tetragonal Fr2SnCl4 [I4/mmm, no. 139], on the lattice of Fr2GeCl4
functional: GGA-PBEsol
remark: doubtful
lowest zone-center optical phonon frequency (negative if imaginary): 31.20 cm^-1
average ε_∞: 5.418
mean long-wavelength refractive index: 2.328

Ca2P2Se6 [P21/c], holes
functional: r²SCAN+SOC
Seebeck coefficient S at T = 600 K and doping concentration 1e+18 cm⁻³: 748 μV/K
Seebeck coefficient S at T = 600 K and doping concentration 1e+19 cm⁻³: 549 μV/K
Seebeck coefficient S at T = 600 K and doping concentration 1e+20 cm⁻³: 351 μV/K
Seebeck coefficient S at T = 600 K and doping concentration 1e+21 cm⁻³: 155 μV/K

rhombohedral KNbO3 [R3m], +2% biaxial strain in the (11-20) plane
functional: HSE
calculated E_g^dir: 4.714 eV

KPdNp2S4 [Cmcm]
functional: r²SCAN
N(E_F) with SOC: 0.25 per eV per atom

Ba2YTaO6 [I4/m], at 300 K
functional: r²SCAN
ω at 50% κ_ph accumulation (100 nm grains): 125 cm^-1
ω at 90% κ_ph accumulation (100 nm grains): 330 cm^-1

beta-barium fluorozirconate, vacancy on the fluorine sublattice (V_{F}), site 16o at 0.19 0.13 0.75
functional: r²SCAN with HSE06 band edges
number of unpaired electrons per defect of charge +1: 0.00
number of unpaired electrons per defect of charge 0: 1

TlSrI3 [Cmcm]
functional: r²SCAN+rVV10
a-axis hole mass m_h,a: 2.0 m₀
m_h* along b: 2.6 m₀
c-axis hole effective mass: 4.0 m₀

alpha-vanadia [Pmmn, no. 59], vacancy on the oxygen sublattice (v_{O}), site 4e at 0.25 0.1 0.49
functional: r²SCAN+rVV10 with HSE06 band edges
remark: further charges may be stable
no-phonon line energy for hole trapping by the defect in charge state +1: 2.47 eV
relaxation energy E_rel (hole capture, initial charge +1): 0.63 eV
average phonon energy for hole capture in charge state +1: 94 meV
lower-bound estimate of the Huang–Rhys parameter S for hole trapping in charge state +1: 6.7
classical activation barrier to radiationless hole capture at a centre of charge +1: 1.34 eV
luminescence band maximum for radiative capture of a hole by the defect with charge +1: 1.84 eV

monoclinic ZnSbBO5 [C2/c, no. 15]
functional: r²SCAN
number of electrons in occupied 3d states per Zn atom: 9.9
DOS-weighted average of E − E_VBM over occupied Zn 3d states: -4.66 eV
number of electrons in occupied 5s states per Sb atom: 0.7
DOS-weighted average of E − E_VBM over occupied Sb 5s states: -9.04 eV
number of electrons in occupied 5p states per Sb atom: 1.1
DOS-weighted average of E − E_VBM over occupied Sb 5p states: -5.69 eV

rhombohedral Hf4CN3 [R-3m, no. 166]
functional: time-dependent LDA
energy of the dominant peak in the electron energy-loss spectrum from time-dependent DFT: 22.6 eV

Pr5As2O10Cl [C2/m]
functional: r²SCAN
⟨V_Bader⟩(Pr): 17.8 Å^3
⟨V_Bader⟩(As): 15.0 Å^3
⟨V_Bader⟩(O): 14.7 Å^3
⟨V_Bader⟩(Cl): 29.5 Å^3

orthorhombic Zr2AgAl [Pmmm, no. 47]
functional: HSE
N(E) within ~0.2 eV of E_F: 0.565 states/eV per atom
average electron speed at the Fermi level: 5.097 10⁵ m/s

Y2TeS2 [Immm]
functional: HSE
calculated E_g^dir: 2.89 eV
calculated band-gap energy (incl. SOC): 2.50 eV

clinopyroxene MgGeO3 [C2/c], (110) surface, ending in O over Mg, from the bulk band edges
functional: HSE
conduction band minimum below the vacuum level: 3.6 eV

SnTe2Se [Cmcm], 119Sn Mössbauer spectrum
functional: r²SCAN+rVV10
Sn isomer shift δ (vs. CaSnO3 or SnO2): 3.39 mm/s
ΔE_Q(Sn): 0.17 mm/s
electric field gradient (EFG) V_zz at tin nuclei: -2.10 ×10²¹ V/m²
EFG asymmetry parameter η at the Sn site: 0.04

cubic BaSr3Te4 [Pm-3m, no. 221]
functional: r²SCAN+rVV10 and r²SCAN
α_e: 1.57
conduction-band polaron binding energy: 31 meV
electron polaron mass: 0.51 m₀
α_h: 1.84
stabilisation energy of the hole polaron: 36 meV
polaron-renormalised hole mass: 0.87 m₀

CoPt2Al5 [I4/mmm]
functional: MACE-MPA-0 (machine-learned potential)
remark: without LO-TO splitting
ω_max(Γ): 370 cm^-1

cubic ZrMn4Al [F-43m, no. 216], (100) surface, half a plane of Mn termination above Al and, on the other side, half a plane of Mn termination above Zr
functional: r²SCAN
averaged surface energy E_surf: 1.95 J m-2
mean direction-averaged surface stress (tensile positive): -0.3 N/m

hexagonal ScHfSnC [P-6m2, no. 187]
functional: r²SCAN
rigidity modulus: 84.9 GPa
E-modulus: 207 GPa
Poisson ratio (ν): 0.22
mass per unit volume: 8.30 g/cm³
bulk modulus B: 122 GPa
A_U: 0.05

Cu2Se3 [Pnma], no spin
functional: r²SCAN+rVV10
V/N: 20 Å³ per atom

rhombohedral Sn5Sb6 [R-3m, no. 166]
functional: r²SCAN
transport spin polarisation P_t (negative for minority spin): 0.00 %
lowest intraband plasma frequency over all polarization directions: 6.20 eV
maximum plasma frequency over all directions: 6.42 eV
ρλ: 13.4 10⁻¹⁶ Ω m²
ρλ figure of merit along the optimum axis: 13.2 10⁻¹⁶ Ω m²
ρλ along the worst axis: 13.9 10⁻¹⁶ Ω m²

trigonal strontium metaantimonate (10-11) with a monoclinic cobalt monogermanide (100) overlayer
functional: r²SCAN+rVV10
shortest interatomic distance across the interface: 1.79 angstrom
interfacial dipole: 0.07 eV

amorphous Hf59La32Sr9 oxide
functional: r²SCAN+rVV10
remark: a learned potential made the glass
amorphous limit of thermal conductivity (Cahill–Pohl) at 300 K: 0.78 W/mK
Cahill–Pohl κ_min(T → ∞): 0.85 W/mK
longitudinal sound velocity: 4.41 km s⁻¹
v_T: 2.30 km s⁻¹

orthorhombic Sr2ZnSnS5 [Cmc21, no. 36]
functional: r²SCAN
largest component of the Pockels tensor: 1.52 pm/V
largest product of the cubed refractive index and the Pockels coefficient: 23.3 pm/V
largest n³r divided by the dielectric constant along the field: 1.17 pm/V

monoclinic Mg3Au6Zn [P21/m, no. 11]
functional: r²SCAN
V/N: 17 Å³ per atom

PbTiO3 [P21/m]
functional: r²SCAN
remark: without LO-TO splitting
ω_max(Γ): 803 cm^-1
experimental value: PbTiO3 (tetragonal, P4mm): highest zone-centre phonon 794 cm⁻¹ (single crystal, A1(LO3) mode, Raman)

triclinic Sr3Ga4O9 [P-1, no. 2], terbium replacing strontium (Tb_{Sr}), site 2i at 0.06 0.05 0.19, in the growth that favours it most
functional: r²SCAN with HSE06 band edges
remark: further charges may be stable
defect formation energy at the valence band maximum (q = +1): -2.94 eV

NbCo2Al [P4/mmm]
functional: GGA-PBEsol
bulk modulus B: 211 GPa

tetragonal Pd2Ag2Al [I4/mmm, no. 139], neutral vacancy on the palladium sublattice (V_{Pd}), 25-atom cell
functional: GGA-PBEsol
N(E) within ~0.4 eV of E_F: 0.289 states/eV per atom

W3Mo4 [I4/mmm]
functional: r²SCAN
imaginary part of the dielectric constant due to interband transitions at 0.5 eV: 28
imaginary part of the dielectric constant due to interband transitions at 0.75 eV: 24
imaginary part of the dielectric constant due to interband transitions at 1 eV: 21
imaginary part of the dielectric constant due to interband transitions at 1.25 eV: 18
imaginary part of the dielectric constant due to interband transitions at 1.5 eV: 20
imaginary part of the dielectric constant due to interband transitions at 2 eV: 30

tetragonal SmBi2O4I [P4/mmm, no. 123]
functional: r²SCAN
remark: without LO-TO splitting
ω_max(Γ): 523 cm^-1

delafossite silver indium oxide, -2% uniaxial strain along [11-20]
functional: HSE
lowest zone-center optical phonon frequency (negative if imaginary): 80.62 cm^-1